First-principles data

According to r²SCAN, V3ZrC4 [Pm-3m] has a Poisson's ratio (Hill average) of 0.215, a longitudinal speed of sound in a polycrystal of 9.438 km/s, a transverse speed of sound in a polycrystal of 5.686 km/s and an elastic Debye temperature of 867.9 K.
At the PBEsol level, Na2KSb [Fm-3m] shows a Poisson's ratio (Hill average) of 0.225, a longitudinal speed of sound in a polycrystal of 3.587 km/s, a transverse speed of sound in a polycrystal of 2.137 km/s and an elastic Debye temperature of 230.9 K.
At the HSE06 level, YbTlBr3 [Pm-3m] (using the CsYbBr3 cell parameters) shows a Poisson's ratio (Hill average) of 0.279, a longitudinal speed of sound in a polycrystal of 2.471 km/s, a transverse speed of sound in a polycrystal of 1.367 km/s and an elastic Debye temperature of 136.2 K.
According to LDA, KRbO [F-43m] has a Poisson's ratio (Hill average) of 0.348, a longitudinal speed of sound in a polycrystal of 3.786 km/s, a transverse speed of sound in a polycrystal of 1.828 km/s and an elastic Debye temperature of 219.7 K.
According to PBEsol, Hf6SnSi [Pm-3] (on the lattice of Hf6WSi) has a Poisson's ratio (Hill average) of 0.328, a longitudinal speed of sound in a polycrystal of 4.053 km/s, a transverse speed of sound in a polycrystal of 2.052 km/s and an elastic Debye temperature of 255.7 K.
At the PBEsol level, La2MgCa [Pmm2] shows a Poisson's ratio (Hill average) of 0.286, a longitudinal speed of sound in a polycrystal of 3.108 km/s, a transverse speed of sound in a polycrystal of 1.702 km/s and an elastic Debye temperature of 177.5 K.
At the PBEsol level, ZnCaRb2F6 [Fm-3m] shows a Poisson's ratio (Hill average) of 0.297, a longitudinal speed of sound in a polycrystal of 5.036 km/s, a transverse speed of sound in a polycrystal of 2.707 km/s and an elastic Debye temperature of 360.6 K.
At the LDA level, AlIr2Sc [Fm-3m] (using the ScIr2Cd cell parameters) shows a Poisson's ratio (Hill average) of 0.255, a longitudinal speed of sound in a polycrystal of 4.624 km/s, a transverse speed of sound in a polycrystal of 2.651 km/s and an elastic Debye temperature of 349.4 K.
According to PBEsol, NiLaO6Br [P312] (remark: not the ground state; doubtful: two programs disagree under PBEsol) has a Poisson's ratio (Hill average) of 0.335, a longitudinal speed of sound in a polycrystal of 6.106 km/s, a transverse speed of sound in a polycrystal of 3.043 km/s and an elastic Debye temperature of 437.7 K.
According to optB88-vdW, InLiGe [F-43m] (using the LiInSn cell parameters) has a Poisson's ratio (Hill average) of 0.060, a longitudinal speed of sound in a polycrystal of 3.085 km/s, a transverse speed of sound in a polycrystal of 2.111 km/s and an elastic Debye temperature of 228.5 K.